At the PBEsol level, O3-NaCoO2 in R-3m shows a unit cell volume (hexagonal axes) of 111.1 Å³ and a number of formula units Z of 3.